[DFT-PBEsol] Hg3Sb (Pmmm): conventional cell volume (4 atoms) = 97.72 Å³, volume per atom = 24.43 Å³
[r²SCAN+rVV10] Ba2Zn2I (R-3m): conventional cell volume (hexagonal axes) = 516.1 Å³, number of atoms in the cell = 15
[MS2] cubic CsPbCl3: volume of the unit cell = 181.9 Å³, number of formula units Z = 1, volume per atom = 36.38 Å³
[DFT-r2SCAN] Eu2O2S (P-3m1): cell volume V = 87.93 Å³, number of formula units Z = 1, volume per atom = 17.59 Å³
[r²SCAN+rVV10] CaHgI4 (P2/m): unit cell volume (Z = 1) = 229.0 Å³, volume per atom = 38.17 Å³
[DFT-r2SCAN] ZnW2O4 (Fd-3m): unit cell volume (56 atoms) = 630.0 Å³
[DFT-PBEsol] NaNi2In2 (P-1): unit-cell volume = 97.40 Å³, number of atoms in the cell = 5
[SevenNet-l3i5+D3(BJ) (machine-learned potential)] AlGa4PAs4 (Cm): unit cell volume = 445.2 Å³, number of formula units Z = 2
[revTPSS] TaCl4 (C2/m): unit cell volume = 717.8 Å³, number of atoms in the cell = 20
[SevenNet-l3i5 (machine-learned potential)] W6InSn (Pm-3): unit-cell volume (8 atoms) = 136.3 Å³
[r²SCAN+rVV10] ZnPt3S4 (P-43n): unit cell volume = 270.2 Å³, number of atoms in the cell = 16
[DFT-r2SCAN] NbRh2Zn (I4/mmm): volume of the conventional unit cell = 116.5 Å³, number of atoms in the cell = 8
[DFT (LDA)] NaCl-type SiTe: conventional cell volume = 183.3 Å³, number of atoms in the cell = 8
[HSE06+D3] BaCu2Te2 (Pnma): unit cell volume = 487.6 Å³, number of formula units Z = 4
[CHGNet 0.3.0+D3(BJ) (machine-learned potential)] Zn2SSe (R3m): volume of the conventional unit cell (hexagonal axes) = 252.8 Å³, number of formula units Z = 3, volume per atom = 21.07 Å³
[DFT-r2SCAN] Zr3Sc3Ru2Pd4 (I4/mmm): unit cell volume = 426.3 Å³, number of formula units Z = 2